Computed values

crystal	space group	theory	enthalpy of formation [eV per atom]
ZrCu2Ga	Fm-3m	r²SCAN	-0.33